DFT results

LDA run on NbGa (Cmcm), -1.5% biaxial strain in the (010) plane finished: average vF = 4.697 10⁵ m/s, energy difference ΔE with respect to the unstrained lattice = 8.626 meV atom⁻¹, mean in-plane normal stress in the tension-positive convention = -5.503 GPa
r²SCAN+SOC run on AgZn₃ (I4/mmm), in the PdZn₃ lattice (remark: doubtful) finished: average vF = 12.15 10⁵ m/s
HSE06 run on Ag₃Cu (P4/mmm) (remark: doubtful) finished: average vF = 14.42 10⁵ m/s
HSE06 run on L12 Pt₃Pd, in the Pt₃Ag lattice (remark: doubtful) finished: average vF = 3.546 10⁵ m/s
HSE06 run on CaSi2 (P6/mmm), on the lattice of BaSi2 (remark: doubtful) finished: average vF = 8.080 10⁵ m/s
PBEsol run on SrYGa₂ (Amm2) finished: average vF = 2.448 10⁵ m/s, isotropic shear modulus μ (Hill approximation) = 26.85 GPa, VRH Young's modulus = 66.95 GPa, orientationally averaged unscreened plasma frequency = 2.245 eV, (ρλ)_avg over directions = 32.47 10⁻¹⁶ Ω m², Poisson's ratio (Voigt–Reuss–Hill average) = 0.247
TM run on Sr₂RhAg (P4/mmm) finished: average vF = 4.828 10⁵ m/s
LDA (VWN) run on AuPd2In (I4/mmm) (remark: doubtful) finished: average vF = 9.610 10⁵ m/s
optB88-vdW run on RuAl₃ (P3̄m1) (remark: doubtful) finished: average vF = 5.593 10⁵ m/s
WC+SOC run on HfNb₂Au (P4/mmm) (remark: doubtful) finished: average vF = 2.862 10⁵ m/s
HSEsol run on MoAl (Fd3̄m) (remark: doubtful) finished: average vF = 5.769 10⁵ m/s